Computed values

According to PET-OMat-S (machine-learned potential), Pt$_5$Co in Cmmm, no. 65 has a lowest ω$_{opt}$(Γ) (< 0 if imaginary) of 91.69 cm^-1. According to PBEsol, Al$_4$BP$_5$ in R3m, no. 160 (on the lattice of Al4BAs5) has a lowest ω$_{opt}$(Γ) (< 0 if imaginary) of 77.24 cm^-1. At the rVV10 level, CO2 in P42/mnm (at 6 GPa) shows a lowest ω$_{opt}$(Γ) (< 0 if imaginary) of 157.3 cm^-1. At the PET-OMAD-S (machine-learned potential) level, SnCdSTe in Pmm2, no. 25 shows a lowest ω$_{opt}$(Γ) (< 0 if imaginary) of 48.26 cm^-1. According to PBEsol, GaScN$_2$ in P$\bar{3}$m1, no. 164 has a lowest ω$_{opt}$(Γ) (< 0 if imaginary) of 83.57 cm^-1. At the HSE06 level, Sn$_2$CuAu$_2$Ni in Immm, no. 71 (+2.25% uniaxial strain along [001], other dimensions held) shows a lowest ω$_{opt}$(Γ) (< 0 if imaginary) of 44.92 cm^-1. According to PBEsol, Mg$_2$Ba$_3$As$_4$ in C2/m, no. 12 (at 3 GPa) has a lowest ω$_{opt}$(Γ) (< 0 if imaginary) of 62.56 cm^-1. According to PBEsol, PtFrH in Cmcm, no. 63 has a lowest ω$_{opt}$(Γ) (< 0 if imaginary) of 19.19 cm^-1.